Calculated properties

Formula; Space group; System; Method; Remark; Result
Ba6Mn5O16; Cmce; -; r²SCAN+U; -; "shortest Mn–O bond length 1.81 Å; shortest Ba–O bond length 2.65 Å"
PdCd3(101); I4/mmm; -; r²SCAN; perhaps lowered by a distortion; γ_surf 0.88 J m-2
BaIrGeBi; P4/nmm; -; r²SCAN+rVV10; -; "Re(ε) at 633 nm -4.5; Im(ε) at 633 nm 12"
Cs2Pa3ReO12; R-3m; -; r²SCAN; -; "5p-projected electron count per Cs site in the occupied bands 6.0; band center ε_5p − E_VBM of occupied Cs states -6.98 eV; 6d-projected electron count per Pa site in the occupied bands 1.6; band center ε_6d − E_VBM of occupied Pa states -2.85 eV; 5f-projected electron count per Pa site in the occupied bands 1.5; band center ε_5f − E_VBM of occupied Pa states -1.65 eV"
Y3Rh4B4C3; I4/mmm; -; r²SCAN; -; "interband ε_2 at 0.5 eV 29; interband ε_2 at 0.75 eV 27; interband ε_2 at 1 eV 26; interband ε_2 at 1.25 eV 23; interband ε_2 at 1.5 eV 19; interband ε_2 at 2 eV 15"
Hf2GaAl; P2_1/m; -; r²SCAN; -; "Re(ε) at 633 nm 3.8; Im(ε) at 633 nm 15"
Ca(HSeO4)2·H2O; P2_1/c; -; r²SCAN+rVV10; -; "energy above hull (E_hull) 1 meV atom⁻¹; crystal binding energy relative to isolated atoms 3.92 eV per atom; theoretical density 3.33 g/cc"
C7H6ClNO2; P-1; -; r²SCAN+rVV10; -; "energy above hull (E_hull) 297 meV atom⁻¹; crystal binding energy relative to isolated atoms 4.96 eV per atom; theoretical density 1.67 g/cc"
K3NaAm2O6; C2/c; -; r²SCAN; -; "Am spin moment magnitude (with SOC) 4.47 μB; net spin moment with SOC 9.68 μB per formula unit"
CaCdOS; P63mc; -; PBEsol+D3(BJ); -; Θ_D (elastic) 329.2 K
Y2GaSi3; Imm2; -; r²SCAN; -; "C44 38.3 GPa; C55 48.9 GPa; C66 44.7 GPa"
Ni7Ge; Fm-3m; -; HSE12; doubtful; volume 11.3 Å³ per atom
Ba2FeInO5; Cmc2_1; temp. 300 K; r²SCAN+U; -; "a-axis lattice thermal conductivity 3.7 W/(m K); lattice thermal conductivity along the b axis 1.6 W/(m K); κ_L along c 1.9 W/(m K)"
VW2B2; P4/mbm; -; r²SCAN; -; "average net Bader charge per V atom 0.97 e; average net Bader charge per W atom 0.61 e; average net Bader charge per B atom -1.09 e"
bilayer with WTeSe on top of ZrSe2; -; -; r²SCAN+rVV10 with HSE06 band edges; -; conduction band offset E_c(WTeSe) − E_c(ZrSe2) 0.946 eV
ScRuGe2(010); Pbam; top layer a half layer of Ru, then 2 Sc; r²SCAN; -; vacuum work function 3.38 eV
tetragonal Mo2B(211) on cubic Ge(100), coincidence cell 2; -; -; r²SCAN+rVV10 with HSE06 band edges; this method failed a lab check: a barrier's change between two metals on one substrate; "n-type SBH 0.627 eV; p-type SBH 0.0441 eV"
In2Ge3N4; P-1; -; r²SCAN; -; E_form -0.01 eV per atom
TeO2(104); P4_12_12; -; r²SCAN+rVV10; -; valence band maximum below the vacuum level 4.93 eV
Zr3S4Se2; P-3m1; neutral S vacancy (site 1 of 2), 36-atom cell, from the pure elements; DFT-LDA; doubtful: it includes the strain energy of another functional's geometry; energy of formation 4.12 eV
Mg6Pd5Zn; Immm; -; r²SCAN; -; "Pd-4d N(E_F) per eV per Pd atom 0.16; Zn-3d N(E_F) per eV per Zn atom 0.005"
SnSb2Te4; R-3m; -; rev-vdW-DF2; -; magnetization M 0.00 μB per atom
LiSbF6; R-3; vacant Li site (VLi); r²SCAN with HSE06 band edges; further charges may be stable; "unpaired electron count at charge 0 1; unpaired electron count at charge -1 0.00"
CaZn2P2; P-3m1; -; r²SCAN; -; "single-axis rms displacement u_rms (Ca, 298 K) 0.090 Å; single-axis rms displacement u_rms (Zn, 298 K) 0.096 Å; single-axis rms displacement u_rms (P, 298 K) 0.080 Å"
Ba2Rh2Zn; R-3m; +1.6% (10-10) biaxial strain; GGA-PBEsol; -; "unit-cell edge length a 4.429 Å; theoretical density 5.516 g/cc; shortest Rh nearest-neighbour distance 2.572 Å; lattice strain Δd/d_0 of the (10-10) planes -0.481 %"
K2PaF6; P-62m; -; HSE; -; computed electronic band gap 3.14 eV
Li3AmP2; P-3m1; -; r²SCAN; -; volume 16.7 Å³ per atom
BaAu11Si; C2/m; -; r²SCAN; -; "L* value 83; colour parameter a* 2; b* 12; metric chroma C*_ab 12"
TiCu2; P6/mmm; -; r²SCAN; metallic, and in good metals electrons carry most of the heat; "electronic heat conductivity λ_e at 300 K by the Wiedemann–Franz–Lorenz law 33 W/(m K); K/μ 2.33; P-wave velocity V_P 5.63 km s⁻¹; transverse sound velocity 2.94 km s⁻¹; average sound speed v_avg 3.29 km s⁻¹; Debye characteristic temperature 417 K; lower limit of lattice thermal conductivity 1.2 W/(m K)"
Sr3Al2N4; Pnna; at 300 K; r²SCAN; -; "single-grain lattice thermal conductivity κ_l (a axis, 100 nm grain) 2.0 W/(m K); lattice thermal conductivity along the b axis within a single 100 nm grain 5.1 W/(m K); single-grain lattice thermal conductivity κ_l (c axis, 100 nm grain) 1.9 W/(m K)"
FeB2; P6/mmm; -; DFT-LDA; -; "DOS near E_F (about ±0.2 eV) 0.702 states/eV per atom; mean Fermi velocity ⟨v_F⟩ 3.432 10⁵ m/s; max. atomic spin moment m_s 0.001 μB"
Hf2RuPd; Fm-3m; -; r²SCAN; -; "5d-projected electron count per Hf site in the occupied bands 2.9; normalized first moment of the occupied Hf 5d projected density of states about E_F -2.99 eV; 4d-projected electron count per Ru site in the occupied bands 7.4; normalized first moment of the occupied Ru 4d projected density of states about E_F -2.79 eV; 4d-projected electron count per Pd site in the occupied bands 9.2; normalized first moment of the occupied Pd 4d projected density of states about E_F -4.23 eV"